First-principles data

| Compound | Symmetry | System | Method | Largest shift of a host atom [Å] |
|---|---|---|---|---|
| Ga3AlP2As2 | Amm2 | neutral interstitial As, 32-atom supercell | r²SCAN | 1.078 |
| LaMnAl3 | Pm-3m | neutral N interstitial, 40-atom supercell | r²SCAN | 0.283 |